Simulation summary

MACE-MPA-0 (machine-learned potential) gives CaNiGa6 [P4/mmm] a shear modulus (Hill average) of 30.23 GPa, a Young's modulus (Hill average) of 77.54 GPa, an elastic constant C11 of 100.8 GPa, an elastic constant C12 of 28.99 GPa, an elastic constant C13 of 42.66 GPa and an elastic constant C33 of 107.2 GPa. r2SCAN+rVV10 gives glassy AsTeSe (atomic ratio As:Te:Se = 37:17:46) (remark: a learned potential made the glass) a density of 4.71 g/cm³. r²SCAN predicts that Nb5Co4Ge [P2/c] has a volume of 14 Å³/atom. r²SCAN gives Cs3PuO4(OH)2·3H2O [C2/c] an elastic constant (C11) of 45.5 GPa, an elastic constant (C12) of 18.8 GPa, an elastic constant (C13) of 15.4 GPa, an elastic constant (C22) of 40.5 GPa, an elastic constant (C23) of 17.4 GPa and an elastic constant (C33) of 47.5 GPa. r²SCAN predicts that Sr2Pd6Si [R-3m] has a formation energy of -0.7 eV/atom. r2SCAN shifted to the HSE06 gap predicts that SrZrV2O8 [C2/m] has a refractive index at 589 nm (along b) of 1.98, a refractive index at 589 nm (nearly perpendicular to the bc plane) of 1.98 and a refractive index at 589 nm (at 4° from c) of 2.04. HSE gives LiMn2GeO6 [P1] a sizes of the largest moments within atomic spheres (Mn) of 3.33 μB. r²SCAN predicts that Ca2Pd3Ga4Ge [P-4m2] has a volume of 19 Å³/atom. HSE gives ordered BaZnSi0.5Ge0.5 [P-6m2] (constrained to the Ba2Zn2SiSn lattice) a lowest optical phonon at the zone centre (negative if imaginary) of 59.95 cm⁻¹. r2SCAN + spin-orbit coupling predicts that positive charge carriers (holes) in SmBi2O4Cl [P4/mmm] has a highest power factor over relaxation time (with a coefficient of at least 100 microvolt per K, 300 K) of 12 ×10¹⁰ W/(m K² s). r²SCAN gives V2NiH6 [P2_1/m] a calculated band gap of 0.0 eV. r2SCAN+rVV10 gives P-1 Bi4O7(010) on I4/mcm TlInSe2(100) a work of separation of 0.270 J/m², a shortest distance across of 3.26 Å and an interface dipole of -0.898 eV.